First-principles data

Calculations on cubic Ge3Ni2Zn in Pn-3m with r2SCAN yield a cell volume V of 177.5 Å³, a number of atoms in the cell of 12 and a volume per atom of 14.79 Å³. Calculations on Sr3MoO6 in P21/c with PBEsol yield a cell volume V (20 atoms) of 288.4 Å³ and a volume per atom of 14.42 Å³.